* Ga2NiRh3 (space group #164): PBEsol+DMFT Sommerfeld coefficient 26.976 mJ/(mol K²)
* Ga2AgCa8 (space group #12): DFT-r2SCAN energy above hull (E_hull) 23 meV atom⁻¹, cohesive energy per atom 2.57 eV per atom, total DOS at the Fermi energy 0.58 per eV per atom, band-structure Sommerfeld coefficient γ_band 15.1 mJ/(mol K²), density ρ 2.74 g/cm^3
* WPd2Ag (space group P4/mmm), (110) surface, 3.9 Å film: PBEsol+DMFT Sommerfeld coefficient 6.608 mJ/(mol K²)
* ZnIrCa (space group #12): DFT-r2SCAN energy above hull (E_hull) 58 meV atom⁻¹, cohesive energy per atom 4.01 eV per atom, total DOS at the Fermi energy 0.20 per eV per atom, band-structure Sommerfeld coefficient γ_band 1.41 mJ/(mol K²), density ρ 8.01 g/cm^3, formation enthalpy with spin-orbit coupling -0.431 eV per atom
* Sr2YPtO6 (space group P21/c): DFT-r2SCAN heat capacity at constant volume (50 K) 42 J/(mol K), heat capacity at constant volume (100 K) 101 J/(mol K), heat capacity at constant volume (200 K) 172 J/(mol K), heat capacity at constant volume (298 K) 204 J/(mol K), heat capacity at constant volume (600 K) 236 J/(mol K), heat capacity at constant volume (1000 K) 244 J/(mol K)
* PdMo2Ti3 (space group #123): DFT-r2SCAN energy above hull (E_hull) 41 meV atom⁻¹, cohesive energy per atom 5.19 eV per atom, total DOS at the Fermi energy 0.96 per eV per atom, band-structure Sommerfeld coefficient γ_band 13.56 mJ/(mol K²), density ρ 7.80 g/cm^3
* Au2AgNiBa6 (space group #146): DFT-r2SCAN energy above hull (E_hull) 76 meV atom⁻¹, cohesive energy per atom 2.98 eV per atom, total DOS at the Fermi energy 0.65 per eV per atom, band-structure Sommerfeld coefficient γ_band 15.2 mJ/(mol K²), density ρ 5.36 g/cm^3, formation enthalpy with spin-orbit coupling -0.315 eV per atom
* V6O (space group #162): PBEsol+DMFT Sommerfeld coefficient 35.077 mJ/(mol K²)